First-principles data

Calculations on Au2ZrGa in No. 139 with r²SCAN yield a bare plasma frequency ω_pl of 5.38 eV, a √⟨v_F²⟩ of 6.56 ×10⁵ m/s, an electrical resistivity times electron MFP of 12.1 ×10⁻¹⁶ Ω m², a smallest principal plasma frequency of 4.99 eV, a largest principal value of ω_p of 6.08 eV and a ρλ product along the best axis of 9.11 ×10⁻¹⁶ Ω m². With r2SCAN+rVV10, we obtain for CsErGeTe3 in P21/m (remark: 4f levels left out) an energy above hull (E_hull) of 6 meV/atom, a crystallographic density D_x of 5.55 g/cm3 and an E_form (SOC) of -1.099 eV/atom. Calculations on C2S2Cl4 in No. 14 with r2SCAN+rVV10 shifted to the HSE06 gap yield a static refractive index n(0) of 1.88, a high-frequency dielectric constant of 3.52, a refractive index at a wavelength of 589 nm of 1.91, a long-wavelength birefringence of 0.136, an optical birefringence at 589 nm of 0.145 and an Abbe value of 34. With r²SCAN, we obtain for the (10-10) Sc9Mg3O2 surface in No. 164 (top layer 2 Sc, then ScMgO, 2 Sc and ScMgO) a workfunction of 3.40 eV. With r2SCAN with HSE06 band edges, we obtain for the point defect Va_Ag in AgCuCdSiSe4 in No. 82 (growth conditions giving the lowest defect formation energy) a formation energy ΔE_f with the Fermi level at the center of the bandgap of 0.27 eV. Calculations on CsTlGeI4 in I4mm with r2SCAN+rVV10 yield an energy above hull (E_hull) of 58 meV/atom, an E_coh of 2.67 eV/atom, a crystallographic density D_x of 5.01 g/cm3 and an E_form (SOC) of -0.779 eV/atom. Calculations on CePdF6 in P-31c with r2SCAN shifted to the HSE06 gap yield an index of refraction at 589 nm for light polarized perpendicular to the c-axis of 1.81 and a refractive index along the c axis at 589 nm of 1.93. Calculations on hole carriers in Nd4O4Se3 in No. 38 with HSE06 yield a maximum S²σ/τ at 300 K of 48 ×10¹⁰ W/(m K² s), a maximum S²σ/τ at 600 K of 90 ×10¹⁰ W/(m K² s) and a maximum S²σ/τ at 900 K of 110 ×10¹⁰ W/(m K² s). Calculations on Ca8Ni3Pb in Pm with PET-OMat-S (machine-learned potential) yield an E_f of -0.15 eV/atom. With r²SCAN, we obtain for ordered Mg0.5Zn0.5SiAs2 in No. 7 a m_e* of 0.31 m_e. With r2SCAN+U, we obtain for Yb2Co(SO4)2(TeO3)2 in No. 2 a m_e* of 34.00 m_e. With r2SCAN+rVV10, we obtain for La10Se19 in No. 86 a G-modulus of 38.3 GPa, an elastic modulus of 97.1 GPa, a Poisson's ratio σ of 0.27, a crystallographic density D_x of 6.27 g/cm3, a K of 69.6 GPa and a Ranganathan–Ostoja-Starzewski anisotropy index of 0.17. Calculations on the O 1s core level of Y2Ru2O7 in Fd-3m with HSE06 yield an E_B referred to the valence-band maximum (VBM) of 527.77 eV. With r²SCAN, we obtain for TiTaNb in Fmm2 a smallest niobium–niobium separation d_min of 2.82 angstrom, a smallest tantalum–tantalum separation d_min of 2.82 angstrom and a smallest titanium–titanium separation d_min of 2.82 angstrom. Calculations on the point defect Zr_Y in pyrochlore yttrium pyrogermanate in No. 227 (growth conditions giving the lowest defect formation energy) with r2SCAN with HSE06 band edges (remark: further charges may be stable) yield a formation energy ΔE_f with the Fermi level at the center of the bandgap of -0.17 eV. Calculations on C4H7O2N in No. 4 with r2SCAN+rVV10 yield a stiffness coefficient c11 of 18.7 GPa, a stiffness coefficient c12 of 9.9 GPa, a stiffness coefficient c13 of 23.6 GPa, a stiffness coefficient c22 of 12.9 GPa, a stiffness coefficient c23 of 12.8 GPa and a stiffness coefficient c33 of 60.3 GPa.